Calculated properties

trigonal BeCd5S3Se3 (space group P3m1) was studied in PET-MAD-S 1.6 (machine-learned potential), where its bulk modulus B equals 57 GPa.

Within r2SCAN, tetragonal CuZr2Sc (space group I4/mmm) is found to have a bulk modulus B of 92 GPa.

tetragonal Mo6VNb (space group P4/mmm) was studied in r2SCAN, where its bulk modulus B equals 252 GPa.

CsCl-type lead selenide was studied in r2SCAN+rVV10, where its bulk modulus B equals 58 GPa. Experimentally, PbSe (clausthalite, Fm-3m) has a bulk modulus of 54 GPa.

VMnNi6 (space group P4/mmm) was studied in r2SCAN, where its bulk modulus B equals 208 GPa.

Within r2SCAN, Eu2Cu6P5 (space group I4/mmm) is found to have a bulk modulus B of 106 GPa.

tetragonal Al2Lu6C (space group P4/mmm) was studied in r2SCAN+rVV10, where its bulk modulus B equals 75 GPa.

Within r2SCAN, trigonal Al3Mg (space group P3m1) is found to have a bulk modulus B of 71 GPa.

Within r2SCAN, tetragonal Rh4MgGe6 (space group I-42m) is found to have a bulk modulus B of 144 GPa.

alpha-lithium magnesium nitride (space group F-43m) was studied in PBEsol, where its bulk modulus B equals 104 GPa.

Sr2FeF7 (space group P21/c) was studied in r2SCAN+U, where its bulk modulus B equals 80 GPa.

orthorhombic BaO3 (space group Aea2) was studied in r2SCAN, where its bulk modulus B equals 54 GPa.